First-principles data

S8 Sb1 Ta3 (P6$_{3}$mc) was studied in r2SCAN meta-GGA, where its E$_{form}$ equals -0.92 eV atom⁻¹.
P2 Pd3 Rb2 (C2) was studied in r²SCAN+rVV10, where its E$_{form}$ equals -0.52 eV atom⁻¹.
Ag5 Nb1 Zn4 (P4/mmm) was studied in HSE06 hybrid DFT, where its E$_{form}$ equals 0.03 eV atom⁻¹.
Within AM05, C4 Hf2 Si1 Ti1 (P3m1) (remark: doubtful: it includes the strain energy of another functional's geometry) is found to have an E$_{form}$ of -0.09 eV atom⁻¹.
Mo2 V3 W3 (Immm) was studied in r2SCAN meta-GGA, where its E$_{form}$ equals -0.10 eV atom⁻¹.
Within r2SCAN meta-GGA, a disordered solid solution of Nb$_{x}$Ta$_{1-x}$B$_{2}$ (x = 0.5) (P6/mmm) is found to have an E$_{form}$ of -0.72 eV atom⁻¹.
Nb3InN (Pm-3m) was studied in DFT (PBEsol), where its E$_{form}$ equals -0.52 eV atom⁻¹.
C$_{10}$H$_{4}$CuN$_{5}$O$_{2}$ (P$\bar{1}$) was studied in r²SCAN+rVV10, where its E$_{form}$ equals -0.02 eV atom⁻¹.
Al2 Si1 Ti1 (I4/mmm) was studied in DFT-LDA, where its E$_{form}$ equals -0.45 eV atom⁻¹.
Br6 Rb1 Sn1 Y1 (P312) was studied in MACE-MPA-0 (machine-learned potential), where its E$_{form}$ equals -1.70 eV atom⁻¹.
Within r²SCANh, B3 O6 Sc1 (C2) is found to have an E$_{form}$ of -2.90 eV atom⁻¹.
Lu2 O5 Zr1 (P$\bar{1}$) (spin polarization neglected) was studied in r2SCAN meta-GGA, where its E$_{form}$ equals -3.79 eV atom⁻¹.